Task: estimate the r²SCAN+rVV10 result for CdGe11Se12 in Pmc21.
Answer: cell volume 1149 Å³, number of atoms in the cell 48 and volume per atom 23.93 Å³

Task: estimate the MACE-MPA-0 (machine-learned potential) result for TaNbFe4In2 in R-3m.
Answer: unit cell volume (hexagonal axes) 356.1 Å³ and number of formula units Z 3

Q: What does PBE+U give for Sr2EuAu8Sn3 in Pnnm?
A: The unit cell volume is 668.6 Å³ and the number of atoms in the cell is 28.

Q: What does r2SCAN give for Mo9Si in P-1?
A: The unit cell volume (10 atoms) is 153.3 Å³.

Q: What does r²SCAN+rVV10 give for C6H7AgN2O2S in P21/c?
A: The unit cell volume is 755.4 Å³, the number of formula units Z is 4 and the volume per atom is 9.940 Å³.

Task: estimate the r2SCAN result for WPt2Cu in Pmmm.
Answer: volume of the conventional unit cell (Z = 1) 57.69 Å³

Q: What does LDA give for SnPb3Se2Te2 in Fmm2?
A: The cell volume is 951.4 Å³ and the number of atoms in the cell is 32.

Task: estimate the r2SCAN result for SrAuIn3 in I4mm.
Answer: volume of the conventional unit cell 264.3 Å³ and number of formula units Z 2

Q: What does r2SCAN give for GdSc3O6 in P212121?
A: The cell volume V is 983.2 Å³ and the number of formula units Z is 8.

Q: What does MACE-MPA-0 (machine-learned potential) give for TaWMo in P3m1?
A: The cell volume V is 49.70 Å³ and the number of atoms in the cell is 3.

Q: What does r²SCAN+D4 give for LaCuOI2 in P4/nmm?
A: The volume of the conventional unit cell is 268.1 Å³ and the number of formula units Z is 2.

Task: estimate the r2SCAN result for YPdAs in P63mc.
Answer: unit cell volume (6 atoms) 119.5 Å³